With r²SCAN, we obtain for ZrIrSi [P-62m] an electronic density of states at the Fermi level N(EF) of 0.46 per eV per atom.
Calculations on Lu5OSn3 [#140] with r²SCAN yield an electronic density of states at the Fermi level N(EF) of 0.39 per eV per atom.
With r²SCAN, we obtain for Ge2LaNi [#65] an electronic density of states at the Fermi level N(EF) of 0.46 per eV per atom.
With r²SCAN, we obtain for Pt5Sc [#12] an electronic density of states at the Fermi level N(EF) of 0.83 per eV per atom.